Calculated properties

Formula; Symmetry; System; Method; Result
YInO3; P63cm; -; AMSET without the carriers' screening of phonons (r2SCAN's bands fitted to HSE06's, with spin-orbit coupling); "μ_n at 900 K from AMSET 10 cm²/(V s); maximum n-type power factor at 900 K (AMSET) 2.5 μW/(cm K²); thermoelectric power from AMSET for 10¹⁹ electrons/cm³ at 900 K -303 μV/K; maximum figure of merit zT under electron doping at 900 K using an assumed lattice thermal conductivity 0.19; AMSET electron mobility along the second-best axis at 900 K 10 cm²/(V s); polar optical phonon scattering rate of electrons in the pure crystal at 900 K 396.6 per ps"
GaRh3O6; Pc; temperature: 900, bands: hse06, carriers: electrons, doping: 19; AMSET without the carriers' screening of phonons (r2SCAN's bands fitted to HSE06's, with spin-orbit coupling); "μ_n at 900 K from AMSET 3 cm²/(V s); AMSET electron mobility along the second-best axis at 900 K 3 cm²/(V s); relative contribution of polar optical phonons to electron scattering in the pure crystal at 900 K 73 %; polar optical phonon scattering rate of electrons in the pure crystal at 900 K 161.2 per ps; AMSET carrier mobility at an n-type doping level of 10¹⁹ cm⁻³ and T = 900 K 3 cm²/(V s); AMSET n-type conductivity at 900 K for n = 10¹⁹ cm⁻³ 4 S/cm"
Mo3Te2Se4; C2/c; temperature: 900, bands: hse06, carriers: electrons, doping: 19; AMSET without the carriers' screening of phonons (r2SCAN's bands fitted to HSE06's, with spin-orbit coupling); "μ_n at 900 K from AMSET 97 cm²/(V s); AMSET electron mobility along the second-best axis at 900 K 88 cm²/(V s); relative contribution of polar optical phonons to electron scattering in the pure crystal at 900 K 76 %; polar optical phonon scattering rate of electrons in the pure crystal at 900 K 15.1 per ps; AMSET carrier mobility at an n-type doping level of 10¹⁹ cm⁻³ and T = 900 K 54 cm²/(V s); AMSET n-type conductivity at 900 K for n = 10¹⁹ cm⁻³ 87 S/cm"